First-principles data

Within r2SCAN+rVV10, the (100) surface of C22H34Co2N2O20 (P-1) (ending in O (out of CO) over half a plane of H, CO, O, half a plane of H, H, C (out of CO) and C, from the bulk band edges) is found to have a surface ionization potential (IP) of 5.4 eV.